[r²SCAN+U+rVV10] brownmillerite Sr2MnGaO5: volume of the conventional unit cell = 475.6 Å³, number of atoms in the cell = 36
[PET-MAD-S 1.6 (machine-learned potential)] CuMgAs (P4/nmm): volume of the conventional unit cell = 103.0 Å³, number of formula units Z = 2
[PBEsol] PbSi2C2Sn (Imm2): volume of the conventional unit cell (12 atoms) = 219.5 Å³
[PBEsol] NbRu (P4/nmm): volume of the conventional unit cell = 62.62 Å³, number of atoms in the cell = 4
[PBEsol] IrPd3Pt4P (Cmcm): volume of the conventional unit cell (Z = 4) = 523.1 Å³, volume per atom = 14.53 Å³
[TPSS] fcc silver: volume of the conventional unit cell = 68.46 Å³, number of atoms in the cell = 4
[r2SCAN] InGeSe (R-3m): volume of the conventional unit cell (hexagonal axes, 18 atoms) = 507.4 Å³
[vdW-DF3-opt2] K2LaYO4 (P2/m): volume of the conventional unit cell = 136.9 Å³, number of formula units Z = 1
[HSE06] Ce4S5O3 (P-43m): volume of the conventional unit cell (Z = 1) = 232.0 Å³
[r2SCAN] LaAl2BiO6 (R32): volume of the conventional unit cell (hexagonal axes, 30 atoms) = 325.2 Å³
[r2SCAN] SnGeSi2O8 (C2): volume of the conventional unit cell = 362.7 Å³, number of atoms in the cell = 24
[r2SCAN] C15 YIr2: volume of the conventional unit cell = 428.4 Å³, number of atoms in the cell = 24, volume per atom = 17.85 Å³
[r2SCAN] HfZr2C2 (C2/c): volume of the conventional unit cell = 309.6 Å³, number of formula units Z = 4, volume per atom = 15.48 Å³
[r²SCAN+rVV10] Sc6GeTe5 (C2/m): volume of the conventional unit cell (24 atoms) = 589.7 Å³, volume per atom = 24.57 Å³
[PBEsol] Cs2PdS2 (Immm): volume of the conventional unit cell (10 atoms) = 280.1 Å³
[vdW-DF2] TcN (F-43m): volume of the conventional unit cell = 104.3 Å³, number of formula units Z = 4
[MEAM (force field)] Fe3Co2Ni (P-3m1): volume of the conventional unit cell (6 atoms) = 69.83 Å³
[PBEsol] Cs2Na2ZrSe4 (C222): volume of the conventional unit cell (18 atoms) = 654.9 Å³, volume per atom = 36.38 Å³
[r2SCAN] distrontium cerate (Sr2CeO4) (Pbam): volume of the conventional unit cell (14 atoms) = 228.8 Å³
[LDA] Ti2W2N3 (I4/mmm): volume of the conventional unit cell = 145.0 Å³, number of formula units Z = 2
[SevenNet-l3i5 (machine-learned potential)] zinc-blende SnC (F-43m): volume of the conventional unit cell = 131.8 Å³, number of atoms in the cell = 8
[r2SCAN] Zr2AuSb3 (P-4m2): volume of the conventional unit cell (6 atoms) = 138.7 Å³
[r2SCAN] BiNiF6 (P-1): volume of the conventional unit cell = 115.5 Å³, number of atoms in the cell = 8
[r²SCAN+rVV10] TcCl6 (P-31m): volume of the conventional unit cell = 159.7 Å³, number of formula units Z = 1